* tetragonal ordered BaMg0.25Zn0.75 (P4/mmm, tetragonal): r2SCAN meta-GGA partial DOS of Ba 5d states at E_F per eV and Ba atom 0.92, partial DOS of Zn 3d states at E_F per eV and Zn atom 0.005
* Ca2RuH6 (Fm-3m): HSE06+BSE 589 nm refractive index with excitonic contributions included 2.224
* Ag2In2TeSe3 (C2): DFT (PBEsol) volume 28.6 Å³/atom
* tetragonal Ca2AgFeO3Se (P4/nmm, tetragonal), (102) slab, a half-occupied layer of O termination above Fe, a half-occupied layer of O and Ca, from the bulk band edges: r2SCAN meta-GGA surface ionization potential (IP) 4.44 eV
* monoclinic K2Ni3F8 (C2/m, monoclinic): r²SCAN+U rms vibrational amplitude of K in the a direction at 298 K 0.112 Å, b-axis RMS displacement of K at 298 K 0.135 Å, rms displacement of K along c at 298 K 0.131 Å, rms vibrational amplitude of Ni in the a direction at 298 K 0.104 Å, b-axis RMS displacement of Ni at 298 K 0.095 Å, rms displacement of Ni along c at 298 K 0.091 Å
* monoclinic AuIrS2 (P2/c, monoclinic): r²SCAN shifted to the HSE06 gap long-wavelength refractive index 3.41, optical permittivity ε_opt 11.6, index of refraction at 589 nm 4.16, long-wavelength birefringence 0.250, optical anisotropy Δn (589 nm) 0.621, optical absorption edge at 1 μm⁻¹ (direct transitions only) 1.33 eV
* orthorhombic Mg14MnFeO16 (Pmmm, orthorhombic): r²SCAN+U second-order elastic constant C44 142 GPa, second-order elastic constant C55 136 GPa, second-order elastic constant C66 138 GPa
* tetragonal Ba2TaNb4O9 (P4/mmm, tetragonal): r2SCAN meta-GGA calculated VBM–CBM gap 0.00 eV
* tetragonal Sr3Sc2O6 (I4/mmm, tetragonal): DFT (PBEsol) bulk modulus B_0 112 GPa
* Ra2LaPaO6 (C2/m): r2SCAN meta-GGA electric field gradient V_zz at Pa -10.2 ×10²¹ V/m², asymmetry parameter η of the Pa EFG tensor 0.70
* Sm3SbO7 (Cmcm), (001) surface: r2SCAN meta-GGA surface energy 1.32 J/m2
* monoclinic Y2Ru2Si (C2/c, monoclinic), (11-1) slab: RPA, on RPBE's structures CO adsorption energy E_ads calculated within the random-phase approximation (RPA) -2.19 eV
* orthorhombic Y4AuTe3 (Cmmm, orthorhombic): r²SCAN+rVV10 plasma frequency 2.71 eV, v_F,rms 3.54 ×10⁵ m/s, ρλ 27.1 ×10⁻¹⁶ Ω m², lowest free-carrier plasma energy 2.33 eV, maximum plasma frequency 2.92 eV, figure of merit ρλ along the optimal transport axis 21.4 ×10⁻¹⁶ Ω m²
* Li8SnO6 (R-3), holes: HSE06 with spin–orbit coupling (PF/τ)_max (300 K) 35 ×10¹⁰ W/(m K² s), (PF/τ)_max (600 K) 46 ×10¹⁰ W/(m K² s), (PF/τ)_max (900 K) 47 ×10¹⁰ W/(m K² s)
* tetragonal Ti5MoZn4 (P4/mmm, tetragonal): HSE06 hybrid DFT DOS near E_F (about ±0.4 eV) 0.548 states/eV per atom
* tetragonal FePd4 (I4/m, tetragonal), (110) slab, 12.9-Å-thick slab: optPBE-vdW vacuum work function 4.88 eV